compound; symmetry; functional; result
TiSi3O8; No. 10; DFT-PBEsol; "lowest optical phonon at the zone centre (negative if imaginary) 87.31 cm⁻¹; mean lattice thermal conductivity at 300 K 28.31 W/(m K); mean lattice thermal conductivity at 300 K with a single isotope of each element 28.59 W/(m K)"
WZnAl2; I-4m2; PET-MAD-S 1.6 (machine-learned potential); lowest optical phonon at the zone centre (negative if imaginary) 147.8 cm⁻¹
Ba2CuIrGe6; Amm2; MACE-MPA-0 (machine-learned potential); lowest optical phonon at the zone centre (negative if imaginary) 68.50 cm⁻¹
strontium indium oxide; No. 62; DFT-r2SCAN; "lowest optical phonon at the zone centre (negative if imaginary) 71.34 cm⁻¹; mean electronic relative permittivity 4.183; long-wavelength refractive index (mean over directions) 2.045"